Calculated properties

When a substitutional Mg impurity at the Tb site in Sr₂TbAlSe₅ (Cmc2₁, No. 36) (in the growth regime where the defect forms most readily) is calculated with r2SCAN+rVV10 with HSE06 band edges, the formation energy (charge +1, Fermi level at VBM) is 0.85 eV, the formation energy (charge 0, Fermi level at VBM) is 0.97 eV and the formation energy (charge -1, Fermi level at VBM) is 1.44 eV.

We ran r2SCAN+rVV10 with HSE06 band edges on Si on P's site in SrIn2P2 (P63/mmc) (in the growth that favours it most) and found that its formation energy (charge 0, Fermi level at VBM) is 0.88 eV and its formation energy (charge -1, Fermi level at VBM) is 0.89 eV.

We ran r2SCAN+rVV10 with HSE06 band edges on a Hg-on-Ag antisite in Ag₂HgI₄ (P4̄2m, No. 111) (μi fixed by the host's decomposition phases) (remark: further charges may be stable) and found that its formation energy (charge +1, Fermi level at VBM) is -0.72 eV and its formation energy (charge -1, Fermi level at VBM) is 2.34 eV.

When a substitutional Sb impurity at the Sn site in TiSnO₄ (Cm, No. 8) (2a position (0.68, 0, 0.65), optimal growth conditions for forming this defect) is calculated with r2SCAN with HSE06 band edges, the formation energy (charge +1, Fermi level at VBM) is -3.00 eV and the formation energy (charge -1, Fermi level at VBM) is 3.76 eV.

When a substitutional Al impurity at the Mg site in calcite-type MgCO₃ (in the growth regime where the defect forms most readily) is calculated with r2SCAN with HSE06 band edges (remark: further charges may be stable), the formation energy (charge +1, Fermi level at VBM) is -2.77 eV and the formation energy (charge 0, Fermi level at VBM) is 3.57 eV.

When a native Lu interstitial in Lu₂ZrO₅ (Cmcm, No. 63) (in the growth regime where the defect forms most readily) is calculated with r2SCAN with HSE06 band edges, the formation energy (charge +3, Fermi level at VBM) is -10.48 eV, the formation energy (charge +2, Fermi level at VBM) is -5.86 eV and the formation energy (charge +1, Fermi level at VBM) is -1.50 eV.

We ran r2SCAN with HSE06 band edges on a substitutional Nd impurity at the Li site in LiGaSi₂O₆ clinopyroxene (C2/c, No. 15) (in the growth regime where the defect forms most readily) (remark: further charges may be stable; The perfect crystal gains by a distortion that a defect or a carrier set off in another calculation, so it is probably unstable at 0 K, and these numbers are for the undistorted form) and found that its formation energy (charge +2, Fermi level at VBM) is -5.93 eV.

We ran r2SCAN with HSE06 band edges on a substitutional C impurity at the O site in MoO₃ (P6₃/m, No. 176) (6h position, fractional coordinates 0.5, 0.42, 0.25, at the chemical potentials of the compound's decomposition products) and found that its formation energy (charge +3, Fermi level at VBM) is 0.36 eV, its formation energy (charge +1, Fermi level at VBM) is 7.34 eV and its formation energy (charge 0, Fermi level at VBM) is 10.38 eV.

When a H interstitial defect in RbAuBr₄ (P2₁/c, No. 14) (in the growth regime where the defect forms most readily) is calculated with r2SCAN+rVV10 with HSE06 band edges (remark: further charges may be stable), the formation energy (charge +1, Fermi level at VBM) is -0.18 eV and the formation energy (charge -1, Fermi level at VBM) is 3.55 eV.

We ran r2SCAN with HSE06 band edges on a Ga monovacancy in Ca₆GaN₅ (P6₃/mcm, No. 193) (in the growth regime where the defect forms most readily) and found that its formation energy (charge +3, Fermi level at VBM) is -0.79 eV, its formation energy (charge +2, Fermi level at VBM) is 0.38 eV and its formation energy (charge 0, Fermi level at VBM) is 3.20 eV.

We ran r2SCAN with HSE06 band edges on a substitutional Co impurity at the Ga site in Sr₅Ga₆O₁₄ (P2₁/c, No. 14) (Wyck. 4e, frac. coords 0.1 0.73 0.74, defect's lowest-energy growth limit) and found that its formation energy (charge +2, Fermi level at VBM) is -1.02 eV, its formation energy (charge +1, Fermi level at VBM) is -1.22 eV, its formation energy (charge -1, Fermi level at VBM) is 3.71 eV and its formation energy (charge -2, Fermi level at VBM) is 9.04 eV.

When a native Sr interstitial in ordered SrSe₀.₂₅S₀.₇₅ (C2/m, No. 12) (in the growth regime where the defect forms most readily) is calculated with r2SCAN+rVV10 with HSE06 band edges (remark: further charges may be stable), the formation energy (charge +2, Fermi level at VBM) is -1.22 eV and the formation energy (charge +1, Fermi level at VBM) is 1.94 eV.

When Cl on O's site in Mg3ZnO4 (P4/mmm) (site 1d at 0.5 0.5 0.5, in the growth that favours it most) is calculated with r2SCAN with HSE06 band edges, the formation energy (charge +1, Fermi level at VBM) is 0.18 eV and the formation energy (charge 0, Fermi level at VBM) is 4.68 eV.

When a native Zn interstitial in CdZn₂Te₃ (Cc, No. 9) (in the growth regime where the defect forms most readily) is calculated with r2SCAN+rVV10 with HSE06 band edges, the formation energy (charge +2, Fermi level at VBM) is -0.07 eV, the formation energy (charge +1, Fermi level at VBM) is 1.19 eV, the formation energy (charge 0, Fermi level at VBM) is 2.61 eV, the formation energy (charge -1, Fermi level at VBM) is 4.98 eV and the formation energy (charge -2, Fermi level at VBM) is 6.90 eV.

We ran r2SCAN with HSE06 band edges on a substitutional N impurity at the S site in kesterite Cu₂ZnSnS₄ (in the growth regime where the defect forms most readily) and found that its formation energy (charge 0, Fermi level at VBM) is 3.22 eV and its formation energy (charge -1, Fermi level at VBM) is 3.29 eV.

We ran r2SCAN with HSE06 band edges on a N-on-Se antisite in Hf₂N₂Se (P6₃/mmc, No. 194) (in the growth regime where the defect forms most readily) and found that its formation energy (charge 0, Fermi level at VBM) is 3.02 eV and its formation energy (charge -1, Fermi level at VBM) is 3.03 eV.

We ran r2SCAN with HSE06 band edges on a Rh monovacancy in Ba₄RhSbO₈ (Cmmm, No. 65) (in the growth regime where the defect forms most readily) (remark: further charges may be stable) and found that its formation energy (charge -1, Fermi level at VBM) is 4.92 eV and its formation energy (charge -3, Fermi level at VBM) is 5.38 eV.

When a substitutional Mg impurity at the In site in Cs₂RbInP₂ (Ibam, No. 72) (in the growth regime where the defect forms most readily) is calculated with r2SCAN+rVV10 with HSE06 band edges (remark: further charges may be stable), the formation energy (charge +1, Fermi level at VBM) is 1.27 eV, the formation energy (charge 0, Fermi level at VBM) is 1.00 eV and the formation energy (charge -1, Fermi level at VBM) is 1.50 eV.

When F vacancy in matlockite-type SrClF (P4/nmm) (in the growth that favours it most) is calculated with r2SCAN with HSE06 band edges, the formation energy (charge +1, Fermi level at VBM) is -4.95 eV, the formation energy (charge 0, Fermi level at VBM) is 0.40 eV and the formation energy (charge -1, Fermi level at VBM) is 7.30 eV.

We ran r2SCAN with HSE06 band edges on a substitutional F impurity at the O site in RbZn₂(BO₃)Cl₂ (R32, No. 155) (in the growth regime where the defect forms most readily) and found that its formation energy (charge +1, Fermi level at VBM) is -2.01 eV, its formation energy (charge 0, Fermi level at VBM) is 2.33 eV and its formation energy (charge -1, Fermi level at VBM) is 5.91 eV.

We ran r2SCAN with HSE06 band edges on Zr on La's site in LaYZn2As2O2 (P4mm) (in the growth that favours it most) and found that its formation energy (charge +1, Fermi level at VBM) is -0.11 eV.

We ran r2SCAN with HSE06 band edges on a S monovacancy in Ca₂P₂S₆ (P2₁/c, No. 14) (Wyck. 4e, frac. coords 0.27 0.69 0.95, defect's lowest-energy growth limit) (remark: further charges may be stable) and found that its formation energy (charge +2, Fermi level at VBM) is -0.50 eV, its formation energy (charge +1, Fermi level at VBM) is -0.01 eV and its formation energy (charge 0, Fermi level at VBM) is 0.82 eV.

We ran r2SCAN with HSE06 band edges on a substitutional F impurity at the O site in orthorhombic CaTiO₃ (Pnma, No. 62) (4c position, (x, y, z) = (0.48, 0.25, 0.58), growth chemical potentials minimizing the defect's E_form) (remark: further charges may be stable; By its imaginary polar vibration the perfect crystal would distort at 0 K, and these numbers are for the undistorted form) and found that its formation energy (charge +1, Fermi level at VBM) is -3.55 eV and its formation energy (charge 0, Fermi level at VBM) is 0.38 eV.

When a substitutional F impurity at the S site in CdIn₄As₄S (R3m, No. 160) (in the growth regime where the defect forms most readily) is calculated with r2SCAN+rVV10 with HSE06 band edges, the formation energy (charge +1, Fermi level at VBM) is 0.58 eV, the formation energy (charge 0, Fermi level at VBM) is 1.04 eV and the formation energy (charge -1, Fermi level at VBM) is 1.71 eV.